DFT results

We ran DFT-PBE on Cs₂CeCl₆ in Fm-3m and found that its cell volume V is 1326 Å³, its number of atoms in the cell is 36 and its volume per atom is 36.82 Å³.

We ran DFT (r2SCAN) on CaIn₂As₂ in P6₃/mmc and found that its cell volume V (10 atoms) is 268.3 Å³.

When Hf₆PdBi₂ in P-62m is calculated with DFT (r2SCAN), the cell volume V is 197.2 Å³ and the number of atoms in the cell is 9.

We ran r2SCAN+U on SrHfV₂O₈ in P2₁/c and found that its cell volume V (48 atoms) is 568.3 Å³.

We ran PW91 on HfTi₂NbN₄ in P2/m and found that its cell volume V (8 atoms) is 84.20 Å³.

When MnAu₂Zn in Fm-3m is calculated with MACE-MPA-0 (machine-learned potential), the cell volume V is 262.7 Å³ and the number of atoms in the cell is 16.

When MgNa₂SnSe₄ in I-4 is calculated with PET-OMat-S (machine-learned potential) (remark: doubtful: it relaxed to a cell whose proportions differ from the given one's by over 8%), the cell volume V (Z = 2) is 493.3 Å³ and the volume per atom is 30.83 Å³.

We ran DFT (r2SCAN) on Na₂TlSbSe₄ in I-42m and found that its cell volume V (Z = 2) is 493.0 Å³.

We ran r2SCAN+rVV10 on NaSbTe2 in Fd-3m and found that its cell volume V is 1980 Å³, its number of atoms in the cell is 64 and its volume per atom is 30.93 Å³.

We ran r2SCAN+rVV10 on Rb₂PdCl₄ in P4/mmm and found that its cell volume V is 219.2 Å³ and its number of formula units Z is 1.

We ran DFT-PBEsol on Sc3Zr3MnBiSb in P-6 (remark: doubtful: it relaxed to a cell whose proportions differ from the given one's by over 8%) and found that its cell volume V is 193.9 Å³ and its number of formula units Z is 1.

When ZrMo₂O₈ in P-3m1 is calculated with rev-vdW-DF2, the cell volume V (Z = 1) is 178.5 Å³.

When ScAl₃N₄ in Pm-3m is calculated with DFT (r2SCAN), the cell volume V is 73.44 Å³ and the number of formula units Z is 1.

When ZnMn4Se2Te3 in I-4m2 is calculated with DFT (r2SCAN), the cell volume V is 578.0 Å³ and the number of formula units Z is 2.

We ran optB86b-vdW on Li₂SO₄·H₂O in P2₁ and found that its cell volume V is 205.4 Å³, its number of atoms in the cell is 20 and its volume per atom is 10.27 Å³.

When RuAu in P-3m1 is calculated with r2SCAN+SOC, the cell volume V is 62.25 Å³ and the number of formula units Z is 2.

We ran MACE-MPA-0 (machine-learned potential) on FeRe₂CSn in P4/mmm (remark: not the ground state) and found that its cell volume V (Z = 1) is 64.83 Å³.

When Cs₃CuCoO₄ in P-1 is calculated with DFT (r2SCAN), the cell volume V (Z = 2) is 423.9 Å³ and the volume per atom is 23.55 Å³.

When ZrGeO₄ in P2/c is calculated with DFT-PBE, the cell volume V is 152.2 Å³ and the number of formula units Z is 2.

We ran DFT (r2SCAN) on ZrMoP in P-62m and found that its cell volume V (9 atoms) is 143.6 Å³ and its volume per atom is 15.96 Å³.

When HfZrPtSe6 in P3m1 is calculated with DFT (LDA), the cell volume V is 200.1 Å³ and the number of atoms in the cell is 9.

When Li3Cu2 in Fmmm is calculated with DFT (r2SCAN), the cell volume V (20 atoms) is 295.1 Å³ and the volume per atom is 14.76 Å³.

We ran hybrid DFT (HSE06) on Ba₂Li in I4/mcm and found that its cell volume V (12 atoms) is 643.9 Å³.

When HfZrNb₂O₈ in C222 is calculated with DFT (r2SCAN), the cell volume V is 327.3 Å³ and the number of formula units Z is 2.